Simulation summary

compound	space group	case	method	remark	result
InCm2SbO7	Imma	-	DFT-r2SCAN	-	quadrupole coupling size (Sb) 155 MHz; highest NQR line (Sb) 45.6 MHz
Na2PtCuSn2	P21/c	-	DFT-r2SCAN	-	volume 21.3 Å³ per atom
Zn2Ag3Ca3	Cmcm	-	DFT-r2SCAN	-	shear modulus 18.9 GPa; Young's modulus 50.2 GPa; Poisson ratio 0.33; density 5.13 g/cm³; hydrostatic bulk modulus 48.7 GPa; universal anisotropy index 0.03
NaLi2Cu2O4	C2/m	-	DFT-r2SCAN	-	elastic constant (C46) -21.8 GPa
KNa2AlO3	Pnma	-	DFT-r2SCAN	-	theoretical least direct gap 3.94 eV
Cu2CaP2	I4/mmm	-	DFT-r2SCAN	-	unscreened plasma energy of free electrons 2.90 eV; least unscreened plasma energy over polarisations 2.85 eV; lowest plasmon 17.05 eV; sunlight absorbed by an opaque piece 58 %; daylight through a 10 nm film 31 %; width of hyperbolic range 0.06 eV
P-3m1 HfS2(0001) grown on Fm-3m Rb2Se(111)	-	-	r²SCAN+rVV10 with HSE06 band edges	-	valence offset (film less substrate) -1.41 eV; conduction offset (film less substrate) -2.19 eV
AlMoV2	P4/mmm	-	r²SCAN + spin-orbit coupling	-	orbital moments (spins along c, V) -0.025 μB; orbital moments (spins along a, V) -0.019 μB
C30H30N2O16Y2	P-1	-	r²SCAN+rVV10	-	bulk over shear modulus 2.33; longitudinal sound speed 4.36 km/s; transverse sound speed 2.27 km/s; mean sound speed 2.54 km/s; Debye temperature 355 K; minimum lattice thermal conductivity 1.1 W/(m K)
Mg4Zr5	I4/mmm	-	DFT-r2SCAN	-	elastic constant (C11) 142 GPa; elastic constant (C12) 10.6 GPa; elastic constant (C13) 48.2 GPa; elastic constant (C33) 92.9 GPa; elastic constant (C44) 51.0 GPa; elastic constant (C66) 13.4 GPa
Pb3SrS4	Pm-3m	-	DFT (LDA)	-	shear modulus (Hill average) 33.45 GPa; Young's modulus (Hill average) 85.48 GPa; highest zone-centre vibration of the computed cell 225.0 cm⁻¹; energy of mixing from PbS and SrS in the Fm-3m structure -11.75 meV/atom; Poisson's ratio (Hill average) 0.278; longitudinal speed of sound in a polycrystal 3.960 km/s
pyrite-type magnesium peroxide	-	substitutional S impurity at the O site, chemical potential limit: equilibrium with host decomposition phases	r²SCAN with HSE06 band edges	further charges may be stable	formation energy with Fermi level at valence band top (charge +1) 6.04 eV; formation energy with Fermi level at valence band top (charge 0) 7.51 eV